NiTa2O6 (1 0 0) (space group P4_2/mnm, no. 136) (outermost layer 3 O, subsurface NiTa2, from the bulk band edges) was studied in r²SCAN+U, where its surface ionisation energy equals 8.44 eV.
Within DFT (r2SCAN), La6Ge2Bi (space group Immm, no. 71) is found to have a ρλ figure of merit along the worst transport axis of 48.4 ×10⁻¹⁶ Ω m² and a current spin polarization of 33 %.
Cu2O(AsO4) (space group Pnnm, no. 58) was studied in DFT (r2SCAN), where its average Bader charge of Cu equals 1.36 e, its average Bader charge of As equals 2.82 e and its average Bader charge of O equals -1.11 e.
LaRhN (space group P4_2/mmc, no. 131) was studied in DFT (r2SCAN), where its V_zz at the La nucleus equals -3.40 ×10²¹ V/m², its η of the EFG at La equals 0.00, its absolute value of eQV_zz/h at the lanthanum nucleus equals 16.9 MHz, its highest zero-field quadrupole resonance frequency of the La nuclei equals 3.63 MHz, its V_zz at the Rh nucleus equals -14.1 ×10²¹ V/m² and its η of the EFG at Rh equals 0.12.